First-principles data

Ta4Te4V in Pbam was studied in r²SCAN+rVV10, where its unit cell volume equals 965.5 Å³ and its number of formula units Z equals 4.
IrLaSi in P4/nmm was studied in r²SCAN+rVV10, where its conventional cell volume (Z = 2) equals 129.2 Å³.
Cl8Fe2PdRb in C2/m was studied in r²SCAN+U+rVV10, where its conventional cell volume equals 650.2 Å³ and its number of atoms in the cell equals 24.
Be2Zn5S7 in R3m was studied in r²SCAN, where its volume of the conventional unit cell (hexagonal axes, 42 atoms) equals 761.2 Å³.
AlFe4Y in F-43m was studied in r²SCAN, where its unit cell volume (Z = 4) equals 360.0 Å³ and its volume per atom equals 15.00 Å³.
Within PBEsol, Ba2Br6KTl in R3 is found to have a cell volume (hexagonal axes) of 1239 Å³ and a number of atoms in the cell of 30.
Within SevenNet-l3i5 (machine-learned potential), orthorhombic LaO3Sc in Pnma is found to have a unit cell volume of 271.5 Å³ and a number of atoms in the cell of 20.
Within r²SCAN, BiMg14Mn in P-6m2 is found to have a volume of the unit cell (16 atoms) of 358.7 Å³ and a volume per atom of 22.42 Å³.